DFT results

Crystal  Space group  Functional  Result
argyrodite Li$_6$O(PO$_4$)Cl  -  DFT (r2SCAN)  maximum electronic contribution to the Pockels coefficient 0.22 pm/V; refractive index n 1.61
Zn$_2$AsPO$_7$  Cm  DFT (r2SCAN)  maximum electronic contribution to the Pockels coefficient 0.53 pm/V